crystal; symmetry; method; remark; result
Be2PoTe; Pna21; r²SCAN, harmonic; -; "upper-to-lower edge frequency ratio of the lowest phonon band gap (r2SCAN, 1 if no gap) 2.7; phonon zero-point energy computed with the r2SCAN functional 48.9 meV/atom; vibrational entropy S_vib at 298 K (r2SCAN) 114.8 J/(mol K)"
TiGe3; P21/m; PET-MAD, harmonic, on a structure that the potential relaxed and DFT didn't; -; "MLIP ratio of the top to the bottom of the first phonon gap (1 if gapless) 1; zero-point vibrational energy (ZPVE) from a machine-learning interatomic potential 35.0 meV/atom; MLIP vibrational entropy S_vib at 298 K 124.4 J/(mol K)"
C15b Laves phase CaMgNi4; -; PBEsol+DMFT; -; γ 29.310 mJ/(mol K²)
DyWO4Cl; C2/m; r2SCAN; -; "C_v(50 K) 37.1 J/(mol K); C_v(100 K) 79.1 J/(mol K); C_v(200 K) 119.0 J/(mol K); C_v(298 K) 137.9 J/(mol K); C_v(600 K) 161.0 J/(mol K); C_v(1000 K) 169.4 J/(mol K)"
La5PtGa2 intermetallic; Pbam; r2SCAN; -; "E_above_hull 33 meV/atom; E_coh 4.55 eV per atom; total density of states (TDOS) at E_F 1.08 per eV per atom; band-structure Sommerfeld coefficient γ_band 20.32 mJ/(mol K²); volumetric mass density 7.10 g/cm3; formation energy per atom including spin-orbit coupling -0.674 eV per atom"
zirconium copper antimonide (Zr6CuSb2); P-62m; r2SCAN; -; "E_above_hull 0.0 meV/atom; E_coh 5.37 eV per atom; total density of states (TDOS) at E_F 0.77 per eV per atom; band-structure Sommerfeld coefficient γ_band 16.29 mJ/(mol K²); volumetric mass density 7.28 g/cm3; formation energy per atom including spin-orbit coupling -0.580 eV per atom"
Ti3Mn8In intermetallic; Cm; r2SCAN; -; "E_coh 3.62 eV per atom; total density of states (TDOS) at E_F 0.60 per eV per atom; band-structure Sommerfeld coefficient γ_band 17.0 mJ/(mol K²); volumetric mass density 6.51 g/cm3"
holmium iron germanide (HoFeGe2); P2_1/m; r2SCAN; -; "E_above_hull 89 meV/atom; total density of states (TDOS) at E_F 0.46 per eV per atom; band-structure Sommerfeld coefficient γ_band 4.36 mJ/(mol K²); volumetric mass density 8.44 g/cm3; total mag. moment w/o 4f contribution 0.00 μB per formula unit"
Mg2Zr2GaAl intermetallic; P-6m2; r2SCAN; -; "E_above_hull 110 meV/atom; E_coh 3.85 eV per atom; total density of states (TDOS) at E_F 0.29 per eV per atom; band-structure Sommerfeld coefficient γ_band 4.14 mJ/(mol K²); volumetric mass density 4.66 g/cm3"
PdPt12Sn3 intermetallic; P4/mmm; r2SCAN; -; "E_above_hull 28 meV/atom; E_coh 5.41 eV per atom; total density of states (TDOS) at E_F 0.92 per eV per atom; band-structure Sommerfeld coefficient γ_band 34.7 mJ/(mol K²); volumetric mass density 18.16 g/cm3; formation energy per atom including spin-orbit coupling -0.254 eV per atom"
Ni3Sn2 with 6 of 12 Ni atoms replaced by Ag; -; r2SCAN; it fails the test of stability; "relative volume of formation -8.07 %; formation enthalpy -0.0772 eV/atom; E_hull (compound itself excluded from the hull) 0.094 eV/atom"
VMoNi2 intermetallic; P4/mmm; r2SCAN; -; "E_above_hull 98 meV/atom; E_coh 4.99 eV per atom; total density of states (TDOS) at E_F 0.70 per eV per atom; band-structure Sommerfeld coefficient γ_band 6.60 mJ/(mol K²); volumetric mass density 8.97 g/cm3"